1. αII-vanadium oxyphosphate, at a temperature of 300 K: r2SCAN+rVV10 cubic force at classical thermal amplitudes (% of harmonic) 13, percent 4-phonon contribution to τ⁻¹ of heat-carrying phonons 14, tunnelling contribution as a percentage of thermal conductivity 3
2. CaHgSn (space group P6₃mc): r2SCAN + SOC (remark: The undoped crystal's own electrons and holes change the coefficient by 10 μV/K or more up to 10²⁰ per cm³ at 300 K, up to 10²⁰ at 600 K and up to 10²⁰ at 900 K, and the second set's often at heavier doping and lower temperature too. Those values, of which some even have their sign reversed, hang on the overlap, and on giving electrons and holes the same relaxation time. r2SCAN can close a real gap. HSE06 gives these bands no gap) intrinsic Seebeck coefficient at room temperature -43 μV K⁻¹, intrinsic Seebeck coefficient at 600 K -57 μV K⁻¹, intrinsic Seebeck coefficient at 900 K -64 μV K⁻¹
3. BaY2CuO5 (space group Pnma), at 300 K: r2SCAN meta-GGA median mean free path Λ of thermal energy carriers 42 nm, median velocity of the phonons responsible for heat conduction 2.9 km s⁻¹, thermal-conductivity-weighted median phonon lifetime 13 ps
4. Ge0.9375Sn0.0625/Hg0.125Mg0.875S0.75Se0.125Te0.125 on In0.3125Ga0.6875As(110): HSE06 + SOC hole barrier from the first layer into the second layer 2.10 eV, calculated Eg(first layer) 0.181 eV, calculated Eg(second layer) 2.60 eV